When Mn₂CoNi₂PtAl₂ (#115) is calculated with r2SCAN, the energy above the convex hull is 6 meV per atom, the atomisation energy per atom is 4.77 eV/atom, the density of states at the Fermi level is 0.26 per eV per atom, the band-structure Sommerfeld coefficient γ_band is 4.88 mJ/(mol K²), the mass per unit volume is 8.78 g/cm^3 and the formation energy E_f calculated with spin–orbit coupling (SOC) is -0.598 eV/atom.

We ran r2SCAN on ZrFe₂Zn₂₀ (#227) and found that its energy above the convex hull is 0.0 meV per atom, its atomisation energy per atom is 2.05 eV/atom, its density of states at the Fermi level is 0.28 per eV per atom, its band-structure Sommerfeld coefficient γ_band is 15.2 mJ/(mol K²) and its mass per unit volume is 7.66 g/cm^3.

When Ag14AuAs (Amm2) is calculated with r2SCAN, the energy above the convex hull is 39 meV per atom, the atomisation energy per atom is 2.88 eV/atom, the density of states at the Fermi level is 0.29 per eV per atom, the band-structure Sommerfeld coefficient γ_band is 10.7 mJ/(mol K²), the mass per unit volume is 10.61 g/cm^3 and the formation energy E_f calculated with spin–orbit coupling (SOC) is 0.023 eV/atom.

We ran r2SCAN on Cs₂Au₂Tl₂O (#12) and found that its energy above the convex hull is 73 meV per atom, its atomisation energy per atom is 2.72 eV/atom, its density of states at the Fermi level is 0.41 per eV per atom, its band-structure Sommerfeld coefficient γ_band is 6.72 mJ/(mol K²), its mass per unit volume is 8.55 g/cm^3 and its formation energy E_f calculated with spin–orbit coupling (SOC) is -0.524 eV/atom.

When Ba₂InSb₂ (#36) is calculated with r2SCAN+rVV10, the energy above the convex hull is 85 meV per atom, the atomisation energy per atom is 3.51 eV/atom, the density of states at the Fermi level is 0.31 per eV per atom, the band-structure Sommerfeld coefficient γ_band is 3.70 mJ/(mol K²), the mass per unit volume is 5.29 g/cm^3 and the formation energy E_f calculated with spin–orbit coupling (SOC) is -0.978 eV/atom.

When HfVP (#62) is calculated with r2SCAN, the energy above the convex hull is 0.0 meV per atom, the atomisation energy per atom is 5.98 eV/atom, the density of states at the Fermi level is 0.42 per eV per atom, the band-structure Sommerfeld coefficient γ_band is 2.94 mJ/(mol K²), the mass per unit volume is 9.71 g/cm^3 and the formation energy E_f calculated with spin–orbit coupling (SOC) is -1.174 eV/atom.

We ran r2SCAN on ordered Ba₀.₅Sr₀.₂₅Ca₀.₂₅ (#10) and found that its energy above the convex hull is 26 meV per atom, its atomisation energy per atom is 1.98 eV/atom, its density of states at the Fermi level is 1.06 per eV per atom, its band-structure Sommerfeld coefficient γ_band is 2.50 mJ/(mol K²) and its mass per unit volume is 2.91 g/cm^3.

We ran r2SCAN on Zr₄NiPd (#65) and found that its energy above the convex hull is 52 meV per atom, its atomisation energy per atom is 5.60 eV/atom, its density of states at the Fermi level is 0.69 per eV per atom, its band-structure Sommerfeld coefficient γ_band is 9.78 mJ/(mol K²) and its mass per unit volume is 7.59 g/cm^3.

We ran r2SCAN on Pd₅AuSb (#123) and found that its energy above the convex hull is 37 meV per atom, its atomisation energy per atom is 4.04 eV/atom, its density of states at the Fermi level is 0.43 per eV per atom, its band-structure Sommerfeld coefficient γ_band is 7.14 mJ/(mol K²), its mass per unit volume is 11.85 g/cm^3 and its formation energy E_f calculated with spin–orbit coupling (SOC) is -0.253 eV/atom.

We ran r2SCAN on Sc₂NiP (#11) and found that its energy above the convex hull is 37 meV per atom, its atomisation energy per atom is 5.08 eV/atom, its density of states at the Fermi level is 0.24 per eV per atom, its band-structure Sommerfeld coefficient γ_band is 2.28 mJ/(mol K²) and its mass per unit volume is 4.44 g/cm^3.

When NiSbTe (#31) is calculated with r2SCAN, the energy above the convex hull is 23 meV per atom, the atomisation energy per atom is 3.37 eV/atom, the density of states at the Fermi level is 0.58 per eV per atom, the band-structure Sommerfeld coefficient γ_band is 4.08 mJ/(mol K²), the mass per unit volume is 7.74 g/cm^3 and the formation energy E_f calculated with spin–orbit coupling (SOC) is -0.206 eV/atom.

When SrV₂As₂ (#139) is calculated with r2SCAN, the energy above the convex hull is 21 meV per atom, the atomisation energy per atom is 4.22 eV/atom, the density of states at the Fermi level is 0.42 per eV per atom, the band-structure Sommerfeld coefficient γ_band is 5.00 mJ/(mol K²) and the mass per unit volume is 5.47 g/cm^3.

We ran r2SCAN on MgCu9In2 (R-3m) and found that its energy above the convex hull is 57 meV per atom, its atomisation energy per atom is 3.48 eV/atom, its density of states at the Fermi level is 0.37 per eV per atom, its band-structure Sommerfeld coefficient γ_band is 10.6 mJ/(mol K²) and its mass per unit volume is 8.09 g/cm^3.

We ran r2SCAN on V₁₂CrAl₃ (#47) and found that its energy above the convex hull is 78 meV per atom, its atomisation energy per atom is 4.53 eV/atom, its density of states at the Fermi level is 0.79 per eV per atom, its band-structure Sommerfeld coefficient γ_band is 29.6 mJ/(mol K²) and its mass per unit volume is 5.70 g/cm^3.

When Pt₄Ge₂Bi₃ (#12) is calculated with r2SCAN, the energy above the convex hull is 111 meV per atom, the atomisation energy per atom is 4.40 eV/atom, the density of states at the Fermi level is 0.34 per eV per atom, the band-structure Sommerfeld coefficient γ_band is 7.20 mJ/(mol K²), the mass per unit volume is 13.45 g/cm^3 and the formation energy E_f calculated with spin–orbit coupling (SOC) is -0.178 eV/atom.

When BaCa₃Ni (#31) is calculated with r2SCAN+rVV10, the energy above the convex hull is 54 meV per atom, the atomisation energy per atom is 2.74 eV/atom, the density of states at the Fermi level is 0.64 per eV per atom, the band-structure Sommerfeld coefficient γ_band is 7.50 mJ/(mol K²) and the mass per unit volume is 2.76 g/cm^3.

We ran r2SCAN+rVV10 on Tl₃Cr₂PuSe₆ (#12) and found that its energy above the convex hull is 36 meV per atom, its atomisation energy per atom is 3.78 eV/atom, its density of states at the Fermi level is 0.08 per eV per atom, its band-structure Sommerfeld coefficient γ_band is 2.3 mJ/(mol K²), its mass per unit volume is 7.93 g/cm^3 and its formation energy E_f calculated with spin–orbit coupling (SOC) is -0.870 eV/atom.

When Ba₂AsSe₅ (#8) is calculated with r2SCAN+rVV10, the energy above the convex hull is 120 meV per atom, the atomisation energy per atom is 3.82 eV/atom, the density of states at the Fermi level is 0.21 per eV per atom, the band-structure Sommerfeld coefficient γ_band is 4.00 mJ/(mol K²) and the mass per unit volume is 5.15 g/cm^3.

We ran r2SCAN on Hf₃CrNi₁₂ (#123) and found that its energy above the convex hull is 41 meV per atom, its atomisation energy per atom is 5.24 eV/atom, its density of states at the Fermi level is 0.49 per eV per atom, its band-structure Sommerfeld coefficient γ_band is 18.7 mJ/(mol K²), its mass per unit volume is 10.98 g/cm^3 and its formation energy E_f calculated with spin–orbit coupling (SOC) is -0.340 eV/atom.

We ran r2SCAN+rVV10 on CoTe₂I (#12) and found that its energy above the convex hull is 56 meV per atom, its atomisation energy per atom is 2.99 eV/atom, its density of states at the Fermi level is 0.62 per eV per atom, its band-structure Sommerfeld coefficient γ_band is 5.88 mJ/(mol K²), its mass per unit volume is 6.90 g/cm^3 and its formation energy E_f calculated with spin–orbit coupling (SOC) is -0.130 eV/atom.

When Ba2PdCuSn4 (Amm2) is calculated with r2SCAN, the energy above the convex hull is 10 meV per atom, the atomisation energy per atom is 3.76 eV/atom, the density of states at the Fermi level is 0.42 per eV per atom, the band-structure Sommerfeld coefficient γ_band is 8.00 mJ/(mol K²), the mass per unit volume is 6.88 g/cm^3 and the formation energy E_f calculated with spin–orbit coupling (SOC) is -0.626 eV/atom.

We ran r2SCAN+U on SrCr3(BO3)4 (R32) and found that its energy above the convex hull is 56 meV per atom, its density of states at the Fermi level is 0.29 per eV per atom, its band-structure Sommerfeld coefficient γ_band is 13.8 mJ/(mol K²) and its mass per unit volume is 4.03 g/cm^3.

We ran r2SCAN on Ti₂Mn₂C₃ (#12) and found that its energy above the convex hull is 54 meV per atom, its atomisation energy per atom is 6.06 eV/atom, its density of states at the Fermi level is 0.08 per eV per atom, its band-structure Sommerfeld coefficient γ_band is 1.26 mJ/(mol K²) and its mass per unit volume is 5.42 g/cm^3.

When YMo₃B₇ (#62) is calculated with r2SCAN, the energy above the convex hull is 0.0 meV per atom, the atomisation energy per atom is 6.44 eV/atom, the density of states at the Fermi level is 0.24 per eV per atom, the band-structure Sommerfeld coefficient γ_band is 6.2 mJ/(mol K²) and the mass per unit volume is 6.85 g/cm^3.

When BiSn₄Te₇ (#164) is calculated with r2SCAN+rVV10, the energy above the convex hull is 9 meV per atom, the atomisation energy per atom is 3.07 eV/atom, the density of states at the Fermi level is 0.37 per eV per atom, the band-structure Sommerfeld coefficient γ_band is 10.6 mJ/(mol K²), the mass per unit volume is 6.73 g/cm^3 and the formation energy E_f calculated with spin–orbit coupling (SOC) is -0.226 eV/atom.

When MgCrTiS₄ (#74) is calculated with r2SCAN, the energy above the convex hull is 48 meV per atom, the atomisation energy per atom is 4.50 eV/atom, the density of states at the Fermi level is 0.18 per eV per atom, the band-structure Sommerfeld coefficient γ_band is 3.01 mJ/(mol K²) and the mass per unit volume is 3.08 g/cm^3.

When NbCo2Pt (P4/mmm) is calculated with r2SCAN, the energy above the convex hull is 73 meV per atom, the atomisation energy per atom is 5.67 eV/atom, the density of states at the Fermi level is 0.28 per eV per atom, the band-structure Sommerfeld coefficient γ_band is 2.64 mJ/(mol K²), the mass per unit volume is 12.79 g/cm^3 and the formation energy E_f calculated with spin–orbit coupling (SOC) is -0.282 eV/atom.

We ran r2SCAN on Y₂Pt₂In (#65) and found that its energy above the convex hull is 62 meV per atom, its atomisation energy per atom is 5.55 eV/atom, its density of states at the Fermi level is 0.47 per eV per atom, its band-structure Sommerfeld coefficient γ_band is 5.55 mJ/(mol K²), its mass per unit volume is 9.96 g/cm^3 and its formation energy E_f calculated with spin–orbit coupling (SOC) is -1.130 eV/atom.

We ran r2SCAN on Fe₂NiPt₆ (#69) and found that its energy above the convex hull is 1 meV per atom, its atomisation energy per atom is 5.63 eV/atom, its density of states at the Fermi level is 0.43 per eV per atom, its band-structure Sommerfeld coefficient γ_band is 9.09 mJ/(mol K²), its mass per unit volume is 17.4 g/cm^3 and its formation energy E_f calculated with spin–orbit coupling (SOC) is -0.266 eV/atom.

We ran r2SCAN on Zr₂TaGa₂ (#127) and found that its energy above the convex hull is 55 meV per atom, its atomisation energy per atom is 5.53 eV/atom, its density of states at the Fermi level is 0.69 per eV per atom, its band-structure Sommerfeld coefficient γ_band is 8.10 mJ/(mol K²), its mass per unit volume is 8.94 g/cm^3 and its formation energy E_f calculated with spin–orbit coupling (SOC) is -0.527 eV/atom.

We ran r2SCAN+U+rVV10 on HgCrCl3 (R-3) and found that its energy above the convex hull is 78 meV per atom, its density of states at the Fermi level is 0.16 per eV per atom, its band-structure Sommerfeld coefficient γ_band is 1.90 mJ/(mol K²), its mass per unit volume is 4.47 g/cm^3 and its formation energy E_f calculated with spin–orbit coupling (SOC) is -1.048 eV/atom.

We ran r2SCAN on Ni₅ZnGa₂ (#139) and found that its energy above the convex hull is 67 meV per atom, its atomisation energy per atom is 4.06 eV/atom, its density of states at the Fermi level is 0.52 per eV per atom, its band-structure Sommerfeld coefficient γ_band is 9.68 mJ/(mol K²) and its mass per unit volume is 9.05 g/cm^3.